Simulation summary

[HSE12] AlCHf2 (space group R3m) (remark: without LO-TO splitting): highest optical phonon frequency at Γ = 625 cm-1